Simulation summary

According to r2SCAN, BaCa3W2O6F8 (space group P1) (remark: doubtful: it includes the strain energy of another functional's geometry) has a ΔH$_{mix}$ relative to Ba$_2$WO$_3$F$_4$ (Cc) and Ca$_2$WO$_3$F$_4$ (Cc) of -19.03 meV/atom.